Task: estimate the PBEsol+U result for SnTa$_{3}$P$_{6}$O$_{24}$ in R3, #146.
Answer: low-frequency dielectric constant 10.8